Simulation summary

- Sr4SSe3 in P4/mmm, no. 123: DFT-r2SCAN frequency of the lowest Γ-point optical mode (negative values denote imaginary frequencies) 50.88 1/cm, coefficient of linear expansion at 300 K averaged over the three principal axes 14.01 10⁻⁶/K, linear thermal expansion coefficient perpendicular to the c axis at 300 K 14.46 10⁻⁶/K, linear expansion coefficient α∥c at 300 K 13.11 10⁻⁶/K, mode-averaged Grüneisen parameter at T = 300 K 1.468, constant-pressure heat capacity at 300 K 196.48 J/(mol K)